Calculated properties

| compound | symmetry | theory | remark | result |
|---|---|---|---|---|
| Al1 Cr1 O4 Zn1 | #74 | r2SCAN+U | - | net magnetic moment 0.00 μB per formula unit |
| Cu1 Ni1 Sn2 | #194 | DFT (r2SCAN) | - | net magnetic moment 0.00 μB per formula unit |
| Fe4CoSb4 | I4/m | DFT-PBEsol | - | total magnetic moment per formula unit 8.00 μB |
| Ag3TaTe2Se2 | F-43m | r2SCAN+rVV10 | - | total spin moment 0.00 μB per formula unit |
| HfTiZr4Ga4 | P4/m | hybrid DFT (HSE06) | another spin order may be lower | net moment per formula unit 4.17 μB |
| GdTlIn8Se6 | I4/m | PBE+U | another spin order may be lower | magnetic moment per formula unit 7.01 μB |
| Cd11 Mn3 | #12 | MS-PBEl | another spin order may be lower | net magnetic moment 11.60 μB per formula unit |
| Al1 Cu1 F7 Ga1 | #2 | r2SCAN+D4 | - | total spin moment per formula unit 0.00 μB |
| Co1 Ru1 | #67 | LAK | another spin order may be lower | net moment per formula unit 3.30 μB |
| Cu1 Na1 S1 | #194 | r2SCAN+rVV10 | - | net magnetic moment 0.00 μB per formula unit |
| Al1 Lu5 O12 Te1 | #5 | hybrid DFT (HSE06) | - | magnetic moment 0.00 μB per formula unit |
| Mn5Au3Ga | C2 | DFT (r2SCAN) | - | total spin moment 0.00 μB per formula unit |
| LaTh2GeSi4 | Amm2 | hybrid DFT (HSE06) | - | total magnetic moment 0.00 μB/formula unit |
| I2 La2 Sb1 | #166 | r2SCAN+D3 | - | magnetic moment 0.00 μB per formula unit |
| Bi1 Te1 U1 | #129 | DFT-PBEsol | - | total spin moment 2.69 μB/formula unit |
| Al1 Ba1 La1 O6 Ti1 | #216 | hybrid DFT (HSE06) | - | magnetic moment 0.00 μB per formula unit |
| Co1 Ni5 | #189 | TM | - | magnetic moment 5.10 μB/formula unit |
| Pt3 Se6 Te2 V1 | #156 | DFT (r2SCAN) | another spin order may be lower | total magnetic moment 1.57 μB/formula unit |
| Fe2 Si3 Ta3 | #193 | DFT-PBE | - | net moment per formula unit 0.00 μB |
| Co1 Ni2 Pd1 | #160 | DFT-PBE | - | net moment per formula unit 3.33 μB |
| Al1 Bi1 Fe2 O6 | #123 | HSEsol | another spin order may be lower | magnetic moment 8.71 μB/formula unit |
| Ir1 O5 Sc2 | #166 | DFT (r2SCAN) | the magnetic order is undecided | net moment 0.54 μB/formula unit |
| Bi1 I2 Li4 Sb1 Sr2 | #160 | HSE06+D3 | - | magnetic moment 0.00 μB per formula unit |
| WCo5 | P-62m | hybrid DFT (HSE06) | doubtful: the cell isn't fully relaxed | magnetic moment per formula unit 8.95 μB |
| B12 Mo1 O3 Sc8 | #164 | DFT (r2SCAN) | - | magnetic moment per formula unit 0.00 μB |
| Ba1 F4 Pd1 | #140 | DFT (r2SCAN) | - | total magnetic moment 0.00 μB/formula unit |
| Al1 Fe3 Ga1 | #166 | DFT (r2SCAN) | - | total magnetic moment 6.43 μB per formula unit |
| caesium tetraiodocadmate | #122 | r2SCAN+rVV10 | - | total magnetic moment per formula unit 0.00 Bohr magnetons |
| CaMgZnAs2 | P2/m | DFT (r2SCAN) | - | total spin moment 0.00 μB per formula unit |
| Cd1 Sb4 Te4 | #164 | r2SCAN+rVV10 | - | magnetic moment 0.00 μB per formula unit |
| Cl4 H2 Zn3 | #84 | DFT (r2SCAN) | - | net magnetic moment 0.00 μB per formula unit |
| Al1 Cd1 Cu1 S3 | #8 | DFT (r2SCAN) | - | total spin moment 0.00 μB/formula unit |